DFT results

compound  symmetry  method  magnetisation [T]  spin polarisation at Fermi level [%]
Ni8Zn2Sn intermetallic  C2/m, #12  r2SCAN meta-GGA  0.19  -30